Ce1 Cs1 Li1 S3 [No. 11] | r²SCAN+rVV10 | distance to the convex hull 18 meV atom⁻¹ | cohesive energy 4.48 eV atom⁻¹ | calculated density 3.65 g/cm^3
As1 Br1 Hg1 [No. 11] | r²SCAN+rVV10 | distance to the convex hull 60 meV atom⁻¹ | cohesive energy 2.03 eV atom⁻¹ | calculated density 6.56 g/cm^3 | heat of formation with spin-orbit effects included -0.269 eV atom⁻¹
Cr3 In1 S5 [No. 12] | r2SCAN | distance to the convex hull 2 meV atom⁻¹ | cohesive energy 4.02 eV atom⁻¹ | calculated density 4.16 g/cm^3
K8ZnTl10 [P4/nnc] | r2SCAN | distance to the convex hull 0.0 meV atom⁻¹ | cohesive energy 1.73 eV atom⁻¹ | calculated density 5.45 g/cm^3 | heat of formation with spin-orbit effects included -0.228 eV atom⁻¹
Ba1 K2 N4 O8 [No. 12] | r2SCAN | distance to the convex hull 69 meV atom⁻¹ | cohesive energy 4.12 eV atom⁻¹ | calculated density 2.92 g/cm^3
Bi1 F6 Rb2 Tl1 [No. 14] | r2SCAN | distance to the convex hull 36 meV atom⁻¹ | cohesive energy 3.71 eV atom⁻¹ | calculated density 5.39 g/cm^3 | heat of formation with spin-orbit effects included -2.524 eV atom⁻¹
Dy1 Na3 Nd2 Te6 [No. 12] | r²SCAN+rVV10 (remark: 4f levels left out) | distance to the convex hull 2 meV atom⁻¹ | calculated density 5.53 g/cm^3 | heat of formation with spin-orbit effects included -1.560 eV atom⁻¹
Br2 Cu1 F1 Rb1 [No. 11] | r²SCAN+U+rVV10 | distance to the convex hull 49 meV atom⁻¹ | calculated density 4.46 g/cm^3
K1 Li1 Pa1 S3 [No. 11] | r²SCAN+rVV10 | distance to the convex hull 33 meV atom⁻¹ | cohesive energy 4.85 eV atom⁻¹ | calculated density 4.02 g/cm^3 | heat of formation with spin-orbit effects included -1.738 eV atom⁻¹
Ce1 P12 Ru4 [No. 204] | r2SCAN | distance to the convex hull 0.0 meV atom⁻¹ | cohesive energy 4.88 eV atom⁻¹ | calculated density 5.80 g/cm^3
Br9 Cs3 Na2 Pu1 [No. 164] | r²SCAN+rVV10 | distance to the convex hull 46 meV atom⁻¹ | cohesive energy 3.29 eV atom⁻¹ | calculated density 4.34 g/cm^3 | heat of formation with spin-orbit effects included -1.859 eV atom⁻¹
Mn1 Np1 Te3 Tl1 [No. 11] | r²SCAN+rVV10 | distance to the convex hull 18 meV atom⁻¹ | cohesive energy 3.89 eV atom⁻¹ | calculated density 7.05 g/cm^3 | heat of formation with spin-orbit effects included -0.789 eV atom⁻¹
Cl6 Cs1 Na1 Pb2 [No. 146] | r²SCAN+rVV10 | distance to the convex hull 69 meV atom⁻¹ | cohesive energy 3.33 eV atom⁻¹ | calculated density 4.06 g/cm^3 | heat of formation with spin-orbit effects included -1.667 eV atom⁻¹
Na2LiPuCl6 [R3] | r²SCAN+U | distance to the convex hull 30 meV atom⁻¹ | calculated density 3.34 g/cm^3
B2 Ba1 O6 Ru1 [No. 167] | r2SCAN | distance to the convex hull 69 meV atom⁻¹ | cohesive energy 6.10 eV atom⁻¹ | calculated density 4.78 g/cm^3
La3BiO6 [R-3] | r2SCAN | distance to the convex hull 56 meV atom⁻¹ | cohesive energy 6.17 eV atom⁻¹ | calculated density 6.61 g/cm^3 | heat of formation with spin-orbit effects included -3.006 eV atom⁻¹
Ge1 Mn1 Ru1 Ta1 [No. 216] | r2SCAN | distance to the convex hull 96 meV atom⁻¹ | cohesive energy 5.62 eV atom⁻¹ | calculated density 12.36 g/cm^3 | heat of formation with spin-orbit effects included -0.278 eV atom⁻¹
Hf1 O4 Sr2 [No. 138] | r2SCAN | distance to the convex hull 11 meV atom⁻¹ | cohesive energy 6.49 eV atom⁻¹ | calculated density 6.51 g/cm^3 | heat of formation with spin-orbit effects included -3.446 eV atom⁻¹
Rb2Pu3O8(SeO3)2 [P-1] | r2SCAN | distance to the convex hull 0.0 meV atom⁻¹ | cohesive energy 4.86 eV atom⁻¹ | calculated density 5.66 g/cm^3 | heat of formation with spin-orbit effects included -2.234 eV atom⁻¹
Br2 S2 V1 [No. 12] | r²SCAN+rVV10 | distance to the convex hull 27 meV atom⁻¹ | cohesive energy 3.63 eV atom⁻¹ | calculated density 3.93 g/cm^3
SrCmI$_{4}$ [No. 15] | r²SCAN+rVV10 | distance to the convex hull 37 meV atom⁻¹ | cohesive energy 3.63 eV atom⁻¹ | calculated density 6.27 g/cm^3 | total magnetization 0.00 μB per formula unit | heat of formation with spin-orbit effects included -1.605 eV atom⁻¹
Cl15 Ir1 Th6 [No. 229] | r²SCAN+rVV10 | distance to the convex hull 6 meV atom⁻¹ | cohesive energy 5.28 eV atom⁻¹ | calculated density 4.97 g/cm^3 | heat of formation with spin-orbit effects included -2.303 eV atom⁻¹
TlAg(SO4)2 [C2/m] | r2SCAN | distance to the convex hull 0.0 meV atom⁻¹ | cohesive energy 3.97 eV atom⁻¹ | calculated density 5.00 g/cm^3 | heat of formation with spin-orbit effects included -1.156 eV atom⁻¹
K3 Mg2 O6 Pa1 [No. 12] | r2SCAN | distance to the convex hull 86 meV atom⁻¹ | cohesive energy 5.15 eV atom⁻¹ | calculated density 4.80 g/cm^3 | heat of formation with spin-orbit effects included -2.709 eV atom⁻¹